Computed values

Within HSE06+D3, Hg3BeTe4 (P-43m) is found to have a conventional cell volume of 239.3 Å³, a number of formula units Z of 1 and a volume per atom of 29.91 Å³.